Calculated properties

orthorhombic Au2 Cu1 Mn1 [No. 59] by r2SCAN meta-GGA => elastic constant (C44) 42.1 GPa, elastic constant (C55) 22.9 GPa, elastic constant (C66) 39.2 GPa
cubic Fe1 Ga1 Ta6 [No. 200] by r2SCAN meta-GGA => shear modulus 95.8 GPa, Young's modulus 246 GPa, Poisson ratio 0.29, density 15 g/cm³, hydrostatic bulk modulus 192 GPa, universal anisotropy index 0.51
WSeS [P-6m2] by r²SCAN+rVV10 => highest phonon frequency 429 cm-1, mean phonon frequency 236 cm-1, Debye temperature of the mean phonon frequency 452 K, widest phonon gap 0 cm-1, zero point energy 43.9 meV/atom, isochoric specific heat at 298 K 0.225 J/(g K)
triclinic Ge1 K2 Se3 [No. 2], T = 300 K by r²SCAN+rVV10 => frequency below which heat is carried (50%) 25 cm-1, frequency below which heat is carried (90%) 97 cm-1
orthorhombic C1 Si2 Sn1 [No. 42], -1.5% isotropic strain within the (010) plane by BEEF-vdW => lowest optical phonon at the zone centre (negative if imaginary) 142.3 cm⁻¹
monoclinic Ba2 F10 Ni3 [No. 12] by r²SCAN+U => nearest neighbours (Ni–F) 1.96 Å, nearest neighbours (Ba–F) 2.61 Å
tetragonal Ba1 Bi2 Cu2 [No. 129] by r²SCAN+rVV10 => nearest neighbours (Cu–Bi) 2.68 Å, nearest neighbours (Ba–Cu) 3.53 Å
monoclinic C₇H₃NO₆U [No. 14] by r²SCAN+rVV10 => volume 12.9 Å³ per atom
triclinic C₄H₁₀Cl₃N₂O₂U [No. 2] by r²SCAN+rVV10 => mean Bader basin volume (N) 20.5 Å³, mean Bader basin volume (H) 4.5 Å³, mean Bader basin volume (U) 19.7 Å³, mean Bader basin volume (C) 10.3 Å³, mean Bader basin volume (O) 17.3 Å³, mean Bader basin volume (Cl) 30.8 Å³
orthorhombic F11 Mo2 Y1 [No. 72] by r²SCAN+U => net moment 0.00 μB per atom
orthorhombic Ca3 H2 Pb1 [No. 63], holes by HSE06 + SOC => Seebeck coefficient at 900 K (doping 1e+18 per cm³) -107 μV/K, Seebeck coefficient at 900 K (doping 1e+19 per cm³) 1 μV/K, Seebeck coefficient at 900 K (doping 1e+20 per cm³) 204 μV/K, Seebeck coefficient at 900 K (doping 1e+21 per cm³) 112 μV/K
LuZn2 [Imma] by r2SCAN meta-GGA => resistivity times mean free path along worst axis 17.8 ×10⁻¹⁶ Ω m²